Co6NiCuB4 in Pm | r2SCAN | largest atomic moment: 1.50 μB | magnetisation: 0.00 T | size of the spin polarisation at Fermi level: 0.00 % | lead of parallel spins over the best other order: -11 meV per magnetic atom
vanadium dioxide (VO₂) in I4/m, #87 | r2SCAN+U | largest atomic moment: 0.74 μB | magnetisation: 0.00 T | lead of parallel spins over the best other order: -15.6 meV per magnetic atom